PbZr2O6 (space group P21/c) / DFT-r2SCAN / cell volume 227.9 Å³ / number of formula units Z 2
hafnium tetrabromide (HfBr4) (space group P2/c, monoclinic) / r²SCAN+D3(BJ) / conventional cell volume 320.7 Å³ / number of atoms in the cell 10
CdZn3Te2S2 (space group Amm2) / r²SCAN+D3(BJ) / unit cell volume 397.8 Å³ / number of atoms in the cell 16
Au8In3Ga2 (space group C2/m, monoclinic) / DFT-r2SCAN / volume of the unit cell 519.2 Å³ / number of formula units Z 2
FeCoNi4B6 (space group Cm) / PET-OMat-S (machine-learned potential) / volume of the unit cell 190.9 Å³ / number of formula units Z 2
WTeSe (space group Pnma, orthorhombic) / r²SCAN+rVV10 / unit cell volume (12 atoms) 283.3 Å³
DySI (space group Pmmn, orthorhombic) / r²SCAN+rVV10 / unit-cell volume 202.8 Å³ / number of formula units Z 2
SrAg2Te2 (space group P-3m1, trigonal) / PET-OMat-S (machine-learned potential) / unit cell volume (5 atoms) 149.3 Å³
Rb2Li6Pd (space group P-3m1, trigonal) / DFT-r2SCAN / unit cell volume (9 atoms) 285.9 Å³ / volume per atom 31.77 Å³
Co2RuSn (space group Fm-3m, cubic) / HSE12s / unit cell volume (Z = 4) 237.7 Å³ / volume per atom 14.85 Å³
Y4SnBiN (space group Cmcm, orthorhombic) / r²SCAN+rVV10 / volume of the unit cell 701.1 Å³ / number of formula units Z 4
BaCaGa (space group I4mm, tetragonal) / DFT-PBEsol / cell volume (6 atoms) 203.7 Å³